{"compound": "GaAuCd2Te4", "space_group": "I-42m", "method": "r2SCAN+rVV10", "net magnetization [μB/atom]": 0.00}
{"compound": "Ga15ReN16", "space_group": "I-43m", "method": "r2SCANh", "net magnetization [μB/atom]": 0.00}
{"compound": "AlNaTe2", "space_group": "Ibam", "method": "r2SCAN+rVV10", "net magnetization [μB/atom]": 0.00}
{"compound": "AuPdAgSiSe4", "space_group": "Iba2", "method": "rev-vdW-DF2", "net magnetization [μB/atom]": 0.00}
{"compound": "CsNaAg2Te2", "space_group": "C2/m", "method": "r2SCAN+rVV10", "net magnetization [μB/atom]": 0.00}
{"compound": "CrMoPt6", "space_group": "P-6m2", "method": "DFT-LDA", "net magnetization [μB/atom]": 0.33}
{"compound": "Pt8Rh", "space_group": "I4/mmm", "method": "r2SCAN meta-GGA", "net magnetization [μB/atom]": 0.55}
{"compound": "SnPaSe3", "space_group": "P2_1/m", "method": "r2SCAN+rVV10", "net magnetization [μB/atom]": 0.00}
{"compound": "CrAsO4", "space_group": "Pnma", "method": "r2SCAN meta-GGA", "net magnetization [μB/atom]": 0.00}
{"compound": "Au2PdTi", "space_group": "Pmmn", "method": "r2SCAN meta-GGA", "net magnetization [μB/atom]": 0.00}
{"compound": "GaHgNa2F8", "space_group": "Cmmm", "method": "r2SCAN meta-GGA", "net magnetization [μB/atom]": 0.00}
{"compound": "KBa5(BO3)3Te", "space_group": "I4/mcm", "method": "HSE06 hybrid DFT", "net magnetization [μB/atom]": 0.00}